Computed values

According to r2SCAN, monoclinic SrCaPd [P21/c, monoclinic] has an elastic constant (C44) of 15.3 GPa, an elastic constant (C55) of 17.2 GPa, an elastic constant (C66) of 15.3 GPa, an elastic constant (C15) of -2.6 GPa, an elastic constant (C25) of -3.3 GPa and an elastic constant (C35) of 0.2 GPa.

At the r2SCAN level, AgMgSn2Se4 [P2/m] shows an elastic constant (C11) of 98.3 GPa, an elastic constant (C12) of 40.3 GPa, an elastic constant (C13) of 47.0 GPa, an elastic constant (C22) of 101 GPa, an elastic constant (C23) of 46.2 GPa and an elastic constant (C33) of 93.4 GPa.

According to r2SCAN, monoclinic Bi2W3O10(TeO3)2 [C2/c, monoclinic] has an elastic constant (C44) of 51.9 GPa, an elastic constant (C55) of 40.5 GPa, an elastic constant (C66) of 47.4 GPa, an elastic constant (C15) of -1.3 GPa, an elastic constant (C25) of 15.6 GPa and an elastic constant (C35) of 8.8 GPa.

According to r2SCAN, monoclinic disodium tetrafluoroberyllate [P21/c, monoclinic] has an elastic constant (C11) of 77.4 GPa, an elastic constant (C12) of 32.4 GPa, an elastic constant (C13) of 28.6 GPa, an elastic constant (C22) of 63.0 GPa, an elastic constant (C23) of 32.1 GPa and an elastic constant (C33) of 54.8 GPa.

According to r2SCAN, rhombohedral NTP [R-3c, rhombohedral] has an elastic constant (C11) of 235 GPa, an elastic constant (C12) of 99.4 GPa, an elastic constant (C13) of 73.2 GPa, an elastic constant (C33) of 145 GPa, an elastic constant (C44) of 60.9 GPa and an elastic constant (C14) of -8.7 GPa.

According to r²SCAN+rVV10 and HSE06, monoclinic C5H4MnN2O5 [P21, monoclinic] has an elastic constant (C44) of 10.0 GPa, an elastic constant (C55) of 19.5 GPa, an elastic constant (C66) of 11.3 GPa, an elastic constant (C15) of -11.8 GPa, an elastic constant (C25) of -6.7 GPa and an elastic constant (C35) of -6.1 GPa.

At the r²SCAN+rVV10 level, orthorhombic Cs2LiInBi2 [Ibam, orthorhombic] shows an elastic constant (C44) of 4.0 GPa, an elastic constant (C55) of 11.3 GPa and an elastic constant (C66) of 4.4 GPa.

According to r2SCAN, orthorhombic CrCoAl12 [Amm2, orthorhombic] has an elastic constant (C44) of 72.6 GPa, an elastic constant (C55) of 66.8 GPa and an elastic constant (C66) of 50.9 GPa.